Calculated properties

r2SCAN+rVV10 predicts that orthorhombic CsPbBr3 (Pnma) has an energy above the convex hull of 14 meV/atom, a cohesive energy E$_c$ of 3.14 eV per atom, a ρ of 4.92 g/cc and a ΔH$_f$ (incl. SOC) of -1.422 eV per atom. Measurements on it find a density of 4.86 g/cm³ (orthorhombic).